Computed values

[DFT (PBE)] Co6Fe4ZrLi [P4/mmm, no. 123]: unit cell volume (12 atoms) = 147.2 Å³
[rSCAN] PtCuSb [F-43m, no. 216]: unit-cell volume = 226.7 Å³, number of formula units Z = 4
[MACE-MPA-0 (machine-learned potential)] Cd4MgS3Te2 [R3m, no. 160]: volume of the conventional unit cell (hexagonal axes) = 899.9 Å³, number of atoms in the cell = 30
[r²SCAN+U+rVV10] Cr2MnO8 [P-3, no. 147]: cell volume V (Z = 1) = 141.6 Å³
[DFT (r2SCAN)] Al3Ga3Co7Mn [R3, no. 146]: volume of the unit cell (hexagonal axes) = 487.6 Å³, number of formula units Z = 3
[AM05] YAlB [Cmcm]: conventional cell volume (Z = 4) = 204.2 Å³
[BEEF-vdW] Ru2FeNb9 [C2/m, no. 12]: unit cell volume = 400.8 Å³, number of formula units Z = 2, volume per atom = 16.70 Å³
[r²SCAN+rVV10] C10H12O3 [P-1]: unit cell volume (50 atoms) = 437.0 Å³
[MACE-MPA-0 (machine-learned potential)] TiCsO6Br [P312, no. 149]: volume of the conventional unit cell = 157.7 Å³, number of atoms in the cell = 9
[hybrid DFT (HSE06)] Mg3CuO4 [Pm-3m, no. 221]: volume of the conventional unit cell = 74.64 Å³, number of formula units Z = 1
[PET-MAD-S 1.6 (machine-learned potential)] Ga2GeTe [I-42d]: unit-cell volume (Z = 4) = 422.5 Å³
[DFT (r2SCAN)] Sc2S [P4/nmm]: unit cell volume (6 atoms) = 123.1 Å³
[DFT (PBEsol)] Zn2SrP2 [I4/mmm, no. 139]: unit cell volume = 193.7 Å³, number of atoms in the cell = 10
[rev-vdW-DF2] WNbS4 [P2/m, no. 10]: unit cell volume (Z = 1) = 111.8 Å³, volume per atom = 18.63 Å³
[AM05] Pd5ZnAs [P4/mmm, no. 123]: unit-cell volume (Z = 1) = 105.6 Å³, volume per atom = 15.09 Å³
[DFT (r2SCAN)] HgZr2N [P63/mmc, no. 194]: unit cell volume = 138.3 Å³, number of formula units Z = 2
[rev-vdW-DF2] Ta2Zr2Se7Te [Pm, no. 6]: cell volume V = 287.5 Å³, number of formula units Z = 1
[rSCAN] SrNbSe3 [Pm-3m]: volume of the unit cell (Z = 1) = 130.9 Å³
[hybrid DFT (HSE06)] InZnAgTe3 [I-42d, no. 122]: volume of the unit cell (Z = 8) = 1554 Å³
[DFT (PBE)] SnFe5Er [Pnma, no. 62]: unit cell volume (28 atoms) = 417.8 Å³, volume per atom = 14.92 Å³
[DFT (PBEsol)] In3TlSc4Se8 [R-3m, no. 166]: cell volume V (hexagonal axes, 48 atoms) = 1172 Å³
[r²SCAN+rVV10] AlV(P2O7)2 [P21]: cell volume = 462.4 Å³, number of formula units Z = 2
[hybrid DFT (HSE06)] Al3MnZr3Si2 [P-62m, no. 189]: volume of the unit cell (Z = 1) = 148.9 Å³
[DFT (r2SCAN)] AlTaGe [Cmcm, no. 63]: conventional cell volume = 193.9 Å³, number of atoms in the cell = 12
[PBEsol+D3] LaFBr2 [P63/mmc]: conventional cell volume = 203.1 Å³, number of atoms in the cell = 8
[DFT (r2SCAN)] Al2GaZn [P63/mmc, no. 194]: unit cell volume = 126.6 Å³, number of atoms in the cell = 8, volume per atom = 15.82 Å³
[PET-OMat-S (machine-learned potential)] La2FeAlO6 [P4/mmm]: conventional cell volume (10 atoms) = 113.2 Å³
[DFT (r2SCAN)] MnAl3Ge [Cmcm]: cell volume = 689.6 Å³, number of formula units Z = 8, volume per atom = 17.24 Å³
[rVV10] ReTi2S3Se3 [Cm, no. 8]: conventional cell volume = 368.0 Å³, number of formula units Z = 2, volume per atom = 20.44 Å³
[PET-OMat-S (machine-learned potential)] In3GaN4 [R3m]: conventional cell volume (hexagonal axes) = 360.4 Å³, number of formula units Z = 3, volume per atom = 15.02 Å³
[DFT (r2SCAN)] TiVHf2N4 [Pmm2, no. 25]: cell volume V = 85.31 Å³, number of atoms in the cell = 8
[DFT (r2SCAN)] W4Nb [I4/m, no. 87]: volume of the conventional unit cell = 162.5 Å³, number of atoms in the cell = 10